First-principles data

crystal & space group & system & method & remark & result \\
\hline
ordered YSi0.25Ge0.75 & Cm, monoclinic & - & revTPSS & - & density of states within about 0.4 eV of the Fermi energy 0.510 states/eV per atom \\
Sc7Co2Te2 & Imm2, orthorhombic & - & r2SCAN & - & ΔEf -0.59 eV/atom \\
Sr8Cr3RuO16 & I422, tetragonal & - & r2SCAN+U & - & C11 249 GPa; C12 80.7 GPa; C13 78.4 GPa; C33 250 GPa; C44 70.4 GPa; C66 93.3 GPa \\
CaNi3(CO3)4 & R32, rhombohedral & - & r2SCAN+U & - & avg. on-site spring constant k of Ca 124 N/m; avg. on-site spring constant k of Ni 195 N/m; avg. on-site spring constant k of C 901 N/m; avg. on-site spring constant k of O 416 N/m \\
In3B2AsSb4 & R3m, rhombohedral & - & PET-MAD-S 1.6 (machine-learned potential) & - & GH 27.31 GPa; Young's modulus E in the Hill approximation 70.11 GPa; elastic stiffness constant C11 83.01 GPa; elastic stiffness constant C12 28.93 GPa; elastic stiffness constant C13 35.57 GPa; elastic stiffness constant C33 133.8 GPa \\
Pd2Pt6Cu & P-6m2, hexagonal & - & r2SCAN & - & ε1 at 633 nm -18; ε″(633 nm) 19 \\
ZnFeSi2O6 & C2/c, monoclinic & - & r2SCAN+U & - & constant-volume specific heat (Cv, 298 K) 0.614 kJ/(kg K) \\
CaNiGa2 & Cmcm, orthorhombic & - & r2SCAN & - & ρ_calc 5.50 g/cc; decomposition energy (negative if stable) 5 meV/atom; cohesive energy per atom 3.63 eV/atom; N(EF) 0.45 per eV per atom \\
K2SmTbO4 & P2/m, monoclinic & - & r2SCAN & 4f levels left out & distance to the convex hull 3 meV/atom; ρ_calc 5.63 g/cc \\
C20H30Br2Th & Fmm2 & - & r2SCAN+rVV10 & - & distance to the convex hull 60 meV/atom; cohesive energy per atom 4.64 eV/atom; ρ_calc 2.10 g/cc; E_form (SOC) -0.234 eV/atom \\
CuNb13O33 & C2/m, monoclinic & (001) face, half a layer of NbO termination above O, from the bulk band edges & r2SCAN & - & E_vac − E_VBM 6.75 eV \\
Nb4InC2Sb & P-6m2, hexagonal & - & r2SCAN & - & mean Bader effective charge QB of Nb 1.29 e; mean Bader effective charge QB of In -0.57 e; mean Bader effective charge QB of C -1.89 e; mean Bader effective charge QB of Sb -0.79 e \\
CuScTiS4 & Imma, orthorhombic & - & r2SCAN & - & copper 3d occupation number per atom 9.7; occupied Cu 3d band center relative to the Fermi level -2.02 eV; scandium 3d occupation number per atom 1.7; titanium 3d occupation number per atom 2.6; occupied Ti 3d band center relative to the Fermi level -3.33 eV; sulfur 3p occupation number per atom 4.8 \\
C14H13NO4S & P2_1, monoclinic & - & r2SCAN+rVV10 & - & average Bader volume of C 10.3 Å^3; average Bader volume of H 5.6 Å^3; average Bader volume of O 18.1 Å^3; average Bader volume of N 12.8 Å^3; average Bader volume of S 5.6 Å^3 \\
Ca5Sn2As6 & Pbam, orthorhombic & - & r2SCAN+rVV10 & - & K/G 2.44; longitudinal sound velocity 4.18 km s⁻¹; sound velocity vT (shear mode) 2.15 km s⁻¹; mean sound speed 2.41 km s⁻¹; characteristic Debye temperature Θ 244 K; minimum phonon thermal conductivity 0.55 W/m-K \\
BaFe2PAs & I4mm, tetragonal & under uniaxial strain of -1.5% in the [100] direction & r2SCAN+rVV10 & - & V/N 18.2 Å³ per atom \\